formula  case  functional  remark  result
non-crystalline HfO (atomic ratio Hf:O = 33.3:66.7)  Zn at an interstitial site (Zn$_{i}$), site-averaged  HSE06 hybrid DFT  this method failed its lab check; a learned potential made the glass  effective Hubbard U in charge state +1 -1.06 eV
non-crystalline Si$_3$N$_4$  P at the Si position (P$_{Si}$), site-averaged  HSE06 hybrid DFT  this method failed its lab check in oxides; a learned potential made the glass; only 3 of 6 sites gave a value  effective Hubbard U in charge state 0 -0.60 eV